Computed values

DFT (LDA) predicts that 3R-MoSe2 in R3m has a unit cell volume (hexagonal axes) of 176.9 Å³ and a number of atoms in the cell of 9.
DFT-PBEsol predicts that InP (indium phosphide) has a unit cell volume of 203.2 Å³ and a number of formula units Z of 4.
DFT-PBEsol gives La5YNi4Au4 in P-1 a unit cell volume of 315.6 Å³ and a number of atoms in the cell of 14.
r2SCAN+rVV10 gives monoclinic In2TlK3Br6 in C2/m, monoclinic a unit cell volume (24 atoms) of 850.3 Å³ and a volume per atom of 35.43 Å³.
PBE+U predicts that tetragonal AuNi3O4 in P42mc, tetragonal has a unit cell volume of 183.4 Å³, a number of formula units Z of 2 and a volume per atom of 11.46 Å³.
DFT-PBEsol gives orthorhombic SnZn5Se4Te2 in Pmm2, orthorhombic a unit cell volume (12 atoms) of 256.6 Å³.
RPBE predicts that hexagonal AlInO3 in P63/mmc, hexagonal has a unit cell volume (10 atoms) of 115.1 Å³.
DFT-r2SCAN predicts that zinc-blende gallium nitride in F-43m, cubic has a unit cell volume (8 atoms) of 91.51 Å³.
DFT (LDA) predicts that BaZnOS in Cmcm has a unit cell volume (16 atoms) of 295.3 Å³.
r2SCAN+rVV10 predicts that trigonal hafnium molybdate in P-31c, trigonal has a unit cell volume of 1001 Å³ and a number of atoms in the cell of 66.
DFT-r2SCAN predicts that tetragonal CuCo2Ge in I4/mmm, tetragonal has a unit cell volume (Z = 2) of 90.88 Å³.
r2SCAN+rVV10 predicts that orthorhombic MnFr2Po2 in Ibam, orthorhombic has a unit cell volume of 945.6 Å³ and a number of formula units Z of 4.
DFT-r2SCAN predicts that B2 OsTi in Pm-3m, cubic has a unit cell volume of 29.24 Å³, a number of formula units Z of 1 and a volume per atom of 14.62 Å³.
r2SCAN+U gives triclinic ZrSc2CoO6 in P-1, triclinic a unit cell volume of 236.8 Å³ and a number of atoms in the cell of 20.
DFT-r2SCAN gives triclinic Mo2CuGdK2O10 in P-1, triclinic a unit cell volume of 488.6 Å³ and a number of atoms in the cell of 32.
DFT-r2SCAN gives tetragonal ZnTbAsO in P4/nmm, tetragonal a unit cell volume of 138.2 Å³ and a number of atoms in the cell of 8.
PET-OMAD-S (machine-learned potential) gives tetragonal AlBa2O4 in I4/mmm, tetragonal a unit cell volume of 202.3 Å³, a number of atoms in the cell of 14 and a volume per atom of 14.45 Å³.
DFT-r2SCAN gives CePd2Zn3 in P6/mmm (remark: doubtful) a unit cell volume of 105.8 Å³ and a number of atoms in the cell of 6.
MACE-MPA-0 (machine-learned potential) predicts that orthorhombic Zr2SnCaO6 in Pmm2, orthorhombic (remark: doubtful: it relaxed to a cell whose proportions differ from the given one's by over 8%) has a unit cell volume (Z = 1) of 150.1 Å³.
DFT-PBE predicts that hexagonal CuSr in P63/mmc, hexagonal has a unit cell volume (8 atoms) of 252.9 Å³ and a volume per atom of 31.61 Å³.
PET-OMat-S (machine-learned potential) gives monoclinic AgSr2 in C2/m, monoclinic a unit cell volume of 481.0 Å³, a number of formula units Z of 4 and a volume per atom of 40.08 Å³.
PET-OMAD-S (machine-learned potential) predicts that monoclinic AlGaIn2As4 in Pm, monoclinic has a unit cell volume of 203.1 Å³ and a number of formula units Z of 1.
DFT-r2SCAN gives monoclinic Pd6As2Se in C2/m, monoclinic a unit cell volume (18 atoms) of 293.0 Å³.
r2SCAN+rVV10 predicts that tetragonal AuNa2 in I4/mcm, tetragonal has a unit cell volume of 293.6 Å³, a number of formula units Z of 4 and a volume per atom of 24.47 Å³.